Crystal & Symmetry & System & Functional & Share of the heat-carrying phonons' scattering that is by four-phonon collisions at 300 K by the Boltzmann equation in r2SCAN+U [%] & Free path beyond which half of the heat is carried at 300 K by the Boltzmann equation in r2SCAN+U [nm] & Rise in the lattice thermal conductivity in r2SCAN+U at 300 K with one isotope of each element [%] \\
\hline
MgNiO$_2$ & #166 & temperature: 300 & r2SCAN+U & 6.0 & 44.2 & 6.1 \\